1. SbSi15F64 in P-43m: rev-vdW-DF2 E$_{f}$ -3.11 eV/atom
2. TaCO$_{4}$ in Cmmm, no. 65: r2SCAN+rVV10 E$_{f}$ -2.26 eV/atom
3. cubic lanthanum oxide: r2SCAN E$_{f}$ -3.68 eV/atom [experiment: La2O3 (A-type hexagonal, P-3m1): formation enthalpy = -1793.7 kJ/mol]
4. Mg$_{2}$LiAlTe$_{4}$ in I$\bar{4}$2m, no. 121: optPBE-vdW E$_{f}$ -0.86 eV/atom